Calculated properties

formula & space group & method & result \\
\hline
ScYCs2Se4 & P-3m1 & DFT (r2SCAN) & average electron effective mass 0.65 mₑ \\
Sn3Hf5 & P6_3/mcm & Eliashberg theory (on r²SCAN's linear response, with PBEsol's spin-orbit correction) & Sommerfeld coefficient γ (r2SCAN, SOC-corrected where applicable) 10.41 mJ/(mol K²); anisotropic Eliashberg Tc (r2SCAN, with any spin-orbit correction) 0.0 K; dimensionless e-ph coupling constant 0.31; Tc from the isotropic Eliashberg equations using r2SCAN with any SOC correction applied 0.0 K; λep⟨(ħω)²⟩ in r²SCAN, including any correction for spin–orbit coupling 47 meV²; logarithmic average phonon frequency ω_log 10.1 meV \\